Q: What does r2SCAN give for Sr2Se3 (I41md)?
A: The wavenumber of the lowest-lying optical phonon at the Brillouin zone centre (negative if imaginary) is 14.86 1/cm.

Q: What does r2SCAN give for FrCsPb<sub>2</sub>F<sub>6</sub> (Fm-3m, #225) (under biaxial strain of -1.6% in the (111) plane)?
A: The mean atomic volume is 22.5 Å^3/atom.

Q: What does r2SCAN give for TiAl<sub>7</sub> (P4/nmm, #129)?
A: The shear modulus of elasticity is 52 GPa and the tensile modulus is 134 GPa.

Q: What does r2SCAN give for K<sub>3</sub>EuGe<sub>3</sub>O<sub>8</sub>(OH)<sub>2</sub> (Pnma, #62)?
A: The calculated minimum direct energy gap is 0.77 eV.